Within r2SCAN meta-GGA, ZnCd3S4 (P-43m, cubic) (remark: signs depend on the cell's orientation) is found to have a piezoelectric constant e14 of 0.27 C/m².
Within HSE06 hybrid DFT, Si substituting for Ga at the As-terminated ErAs(001)/GaAs(001) interface (incorporated dose: 1.56x10^14 at/cm2) (remark: a nearly equal site gives another shift; a lone dopant may differ; an idealized interface; the same calculation in r2SCAN failed its lab check on Si and Ge) is found to have an energy difference ΔE (Ga site in the bulk-like region of GaAs minus main interfacial site) of 1.10 eV, a relative energy E_rel at the gallium site in the 4th atomic plane of GaAs (main interface site as reference) of 0.08 eV and a ΔE (substituting for Ga in GaAs atomic layer 2, relative to the main interface site) of 0.00 eV.
Within HSE06 hybrid DFT, Al3Fe5Ca8O20 (P1, triclinic) is found to have a max abs(m) in Fe atomic spheres of 3.97 μB and a max abs(m) in O atomic spheres of 0.18 μB.
Within r2SCAN meta-GGA, AgPdBa6 (R-3, rhombohedral) is found to have a local magnetic moment on Ag of -0.04 μB.